Simulation summary

formula  space group  system  method  remark  result  expt.
Y3NiIn3Ga2  P-62m  -  r²SCAN  -  average atomic basin volume of yttrium from Bader analysis 16.8 Å^3; average atomic basin volume of nickel from Bader analysis 18.7 Å^3; average atomic basin volume of indium from Bader analysis 24.3 Å^3; average atomic basin volume of gallium from Bader analysis 25.9 Å^3  -
Pu2C3-type yttrium sesquicarbide  -  dilute Zn impurity  r²SCAN  it replaces C  E_sol at the solubility limit 2.24 eV; volume change ΔV 12.8 Å³ per solute atom; binding energy Eb of the most strongly bound adjacent solute–vacancy pair 2.63 eV  -
strontium lanthanum indium antimonide (Sr2LaIn2Sb4)  C2/m, monoclinic  -  r²SCAN+rVV10  -  La quadrupolar coupling magnitude 33.3 MHz; highest zero-field quadrupole resonance frequency of the La nuclei 7.10 MHz; principal component of the electric field gradient at the indium site 5.71 ×10²¹ V/m²; EFG asymmetry (In) 0.92; In quadrupolar coupling magnitude 107 MHz; highest zero-field quadrupole resonance frequency of the In nuclei 16.5 MHz  -
InPS4  I-4  S vacancy, in the growth that favours it most  r²SCAN with HSE06 band edges  further charges may be stable  formation energy E_f of the defect with charge +2 for a Fermi level at the top of the valence band -0.26 eV; formation energy E_f of the defect with charge +1 for a Fermi level at the top of the valence band 0.70 eV; formation energy E_f of the defect with charge 0 for a Fermi level at the top of the valence band 1.48 eV; formation energy E_f of the defect with charge -1 for a Fermi level at the top of the valence band 3.86 eV; formation energy E_f of the defect with charge -2 for a Fermi level at the top of the valence band 6.43 eV  -
RbBa2(N3)5  P2/c, monoclinic  -  r²SCAN  -  energy separation between the two highest valence bands 0.00 eV  -
C4H10N8O6  P-1  -  r²SCAN+rVV10 shifted to the HSE06 gap  -  long-wavelength refractive index 1.80; ε_inf 3.24; 589 nm refractive index 1.89; long-wavelength birefringence 0.514; birefringence value (Δn) at λ = 589 nm 0.649; Vd 8.8  -
Ba3SrSi8O8N8  P1  holes  r²SCAN+SOC  -  maximum power factor divided by relaxation time at 300 K 3.7 ×10¹⁰ W/(m K² s); maximum power factor divided by relaxation time at 600 K 8.7 ×10¹⁰ W/(m K² s); maximum power factor divided by relaxation time at 900 K 13 ×10¹⁰ W/(m K² s)  -
ScBe5  P6/mmm  -  r²SCAN  -  shear modulus 111 GPa; E 250 GPa; Poisson's ratio σ 0.12; calculated density 2.39 g/cm³; bulk modulus 111 GPa; universal anisotropy factor AU 0.26  density 2.381 g/cm³ (X-ray density)
yttrium aluminum antimonide (Y2AlSb)  Amm2, orthorhombic  -  r²SCAN+rVV10  -  perceptual lightness L* 68; CIE a* 1; yellowness (b*) -5; chroma in the CIE L*a*b* colour space 5  -
calcium palladium fluoride (CaPdF4)  I4/mcm, tetragonal  -  r²SCAN  -  conduction-band effective mass 2.10 m_e  -
titanium oxide (TiO3)  P6322, hexagonal  using the IrO3 cell parameters  DFT-LDA  doubtful: the run may have ended in a false, metastable or unconverged electronic or spin state  magnetization M 0.0 Bohr magnetons per atom  -
MoP2O8  P21212, orthorhombic  p-type carriers  HSE06+SOC  The holes are so heavy that they may hop rather than move in bands, which the calculation assumes  Seebeck coefficient at 300 K and a carrier concentration of 1e+18 cm⁻³ 770 μV K⁻¹; Seebeck coefficient at 300 K and a carrier concentration of 1e+19 cm⁻³ 571 μV K⁻¹; Seebeck coefficient at 300 K and a carrier concentration of 1e+20 cm⁻³ 373 μV K⁻¹; Seebeck coefficient at 300 K and a carrier concentration of 1e+21 cm⁻³ 176 μV K⁻¹  -
HgCd2Te3  Cc  -  GW (G₀W₀@r²SCAN)  -  calculated VBM–CBM gap 1.0 eV  -
Na5AuO2(CO3)  Pmm2, orthorhombic  -  r²SCAN  -  c-axis electron effective mass 0.45 m_e; electron effective mass along a 1.1 m_e; electron effective mass along the b axis 8.7 m_e  -
ScAg3 intermetallic  Pmmn, orthorhombic  -  r²SCAN  -  maximum ρλ over the transport axes 22.2 ×10⁻¹⁶ Ω m²  -
Cs2NdP5O15  Cc, monoclinic  -  r²SCAN  -  r2SCAN electronic dielectric constant 2.61  -
film of monoclinic TaON(11-1) on monoclinic HfO2(11-1)  -  -  r²SCAN+rVV10  -  interface separation energy 3.18 J m-2; minimum distance across the interface d_min 1.98 Å; interfacial dipole shift 0.325 eV  -
iron iridium silicide (Fe3Ir3Si2)  R3m, rhombohedral  -  r²SCAN  -  PDOS(EF) of iron 3d orbitals per eV per atom of Fe 0.68; PDOS(EF) of iridium 5d orbitals per eV per atom of Ir 0.38; PDOS(EF) of silicon 3p orbitals per eV per atom of Si 0.17  -
vanadium molybdenum sulfide (VMo2S4)  C2/m, monoclinic  -  GW (G₀W₀@HSE06)  -  quasiparticle weight at the valence band maximum 0.73; quasiparticle renormalization factor Z at the CBM 0.76  -
LaAu3Al4 intermetallic  P4/mmm, tetragonal  -  r²SCAN  -  Al 3p PDOS per atom integrated over occupied states 2.2; band center ε_3p − EF of occupied Al states -3.65 eV  -
VPd2Au  Cmcm  -  r²SCAN  -  DOS at the Fermi level 0.69 per eV per atom  -
calcium silver bismuth sulfide (Ca2AgBiS4)  Fmm2, orthorhombic  point defect Va_Ca  r²SCAN with HSE06 band edges  further charges may be stable  number of unpaired electrons in the -1 charge state 1; number of unpaired electrons in the -2 charge state 0.00  -
ruthenium molybdenum selenide (RuMo2Se4)  P-1, triclinic  point defect I_Se, site multiplicity 2, Wyckoff letter i, coordinates 0.28, 0.79, 0.78  r²SCAN with HSE06 band edges  -  (+/0) donor level above the valence band 0.88 eV; (+/0) donor level below the conduction band 0.03 eV  -
P-3m1 SiTe2(10-10) on P4mm PbTiO3(100)  -  -  r²SCAN+rVV10  -  minimum distance across the interface d_min 2.87 Å; interfacial dipole shift -0.51 eV  -
NH4In(C2O4)2·2H2O  P6222, hexagonal  -  r²SCAN+rVV10 shifted to the HSE06 gap  -  ordinary refractive index at 589 nm 1.56; c-axis refractive index at 589 nm 1.51  -
La4NiPd3 intermetallic  Pmm2, orthorhombic  -  r²SCAN  -  PDOS(EF) of lanthanum 5d orbitals per eV per atom of La 0.87; PDOS(EF) of lanthanum 4f orbitals per eV per atom of La 0.085; PDOS(EF) of nickel 3d orbitals per eV per atom of Ni 0.26; PDOS(EF) of palladium 4d orbitals per eV per atom of Pd 0.097  -
Li4Mn(BO3)2  Pnnm  -  HSE  -  calculated VBM–CBM gap 4.9 eV  -
Zr3O  R32  (11-26) surface, ending in 3 Zr over O  r²SCAN  -  work function φ 3.8 eV  -
magnesium zinc hafnium oxide (MgZnHfO4)  Imma, orthorhombic  600 K  r²SCAN  -  median free path ℓ of the phonons that carry heat 42 nm; median heat-carrier speed 3.1 km s⁻¹; median heat-carrier lifetime 12 ps  -
SrYBS4  P21/m, monoclinic  (110) surface, outermost layer B, subsurface a half-occupied layer of S and 2 S, from the bulk band edges  r²SCAN  -  surface electron affinity 3.8 eV  -
CaLaPdPt intermetallic  F-43m, cubic  -  r²SCAN  -  La 5d PDOS per atom integrated over occupied states 2.3; band center ε_5d − EF of occupied La states -2.71 eV; La 4f PDOS per atom integrated over occupied states 0.2; band center ε_4f − EF of occupied La states -2.57 eV; Pd 4d PDOS per atom integrated over occupied states 9.4; band center ε_4d − EF of occupied Pd states -3.03 eV  -
yavapaiite-type BaZrP2O8  -  -  rSCAN  doubtful  directionally averaged hole effective mass (harmonic mean) 2.639 m_e  -